Calculated properties

When kravtsovite (PdAg2S) is calculated with PBEsol, the net magnetic moment is 0.0 μB per atom.